We ran DFT-r2SCAN on Sr3IrO6 (space group #14) and found that its hole mass along the b-axis is 2.7 m_0, its hole mass along the a-axis is 4.6 m_0 and its hole effective mass perpendicular to the ab plane is 12 m_0.
We ran DFT-HSE06 on Al2GeO5 (space group #58) and found that its formation energy from the elements is -2.62 eV per atom.
We ran DFT-r2SCAN on Cr2(CN2)3 (space group #167) (absolute temperature 300 K) and found that its force from third-order IFCs as % of that from second-order IFCs at classical thermal displacements is 15.
When Ge2Sn3ZnO6 (space group #99) is calculated with RS-DDH, the calculated direct band gap is 1.799 eV.